GaHf2Ni2Sb (I-42d) by HSE06 => density 10.43 g/cm³, mean nearest-neighbour distance 2.552 Å, cell length a 5.966 Å, lattice parameter c 11.91 Å, average distance between Ga and its 4 nearest neighbours 2.589 Å
YAg4Al8 (I4/mmm) by r²SCAN => calculated energy band gap 0.00 eV